At the Meep, on r2SCAN+rVV10 with the gap of HSE06 level, rhombohedral BeK₄As₂ in R-3m (gap: HSE06, wavelength: 193, period: 100, width: 30, height: 150) shows an extinction ratio of the wire grid at 193 nm of 10.3 dB and a wire-grid transmission for the passed polarisation at 193 nm of 23 %.